Ga3InAg4Ba2 (P-4m2); DFT (r2SCAN); K0 54 GPa
Sn2AuCuU2 (P-6m2), Ga incorporated on the Sn sublattice (Ga_Sn) (next to 2 Au, 3 Cu and 6 U), with 25% gallium; DFT (PBEsol); cell parameter a 4.841 Å; c-axis length 5.802 Å; mean distance between the dopant and its 11 nearest neighbours 2.947 Å; volumetric strain based on volume per atom -2.626 %
TcTlNaF6 (P-31c); r²SCAN shifted to the HSE06 gap; E_onset (direct absorption, α = 1/μm) 4.32 eV; computed offset of the absorption onset above the band gap 0.02 eV; E_onset (direct absorption, α = 10/μm) 5.78 eV; α_dir(589 nm) 0.00 per μm; theoretical maximum power conversion efficiency of a 0.5 μm thick solar cell from direct absorption 0.0 %
MgTb2Ge2 (P4/mbm), (100) surface, outermost layer half a layer of Mg, subsurface Ge; DFT (r2SCAN); surface relaxation Δz of the outer Mg atoms (relative to the slab center, outward positive) -0.10 Å
Fe2CoCa2N3 (Fddd); DFT (r2SCAN); theoretical density 4.34 g/cm³; E_compound − E_competing phases 104 meV per atom; cohesion energy 4.63 eV/atom; DOS at EF 0.11 per eV per atom
Sn2Zr3Se8 (C2/m); r²SCAN+rVV10 shifted to the HSE06 gap; refractive index for 589 nm light polarised at an angle of 11° to the a-axis 3.93; index of refraction along b at a wavelength of 589 nm 3.86; refractive index at 589 nm at 29° to the c axis 4.12
ZnC6H2O4N2·2H2O (P-1); r²SCAN+rVV10; hole effective mass at 3° from the c axis 0.95 m0; mh* (13° from b) 5.2 m0; hole effective mass along a* 9.5 m0
GaAs–In0.125Ga0.875As0.5625P0.4375 heterointerface, pseudomorphic on GaAs(001); HSE06 with spin–orbit coupling; conduction band offset ΔEc (positive if lower in GaAs) 0.109 eV; valence band offset ΔEv (positive if lower in In0.125Ga0.875As0.5625P0.4375) 0.146 eV; computed energy gap of GaAs 1.304 eV; computed energy gap of In0.125Ga0.875As0.5625P0.4375 1.559 eV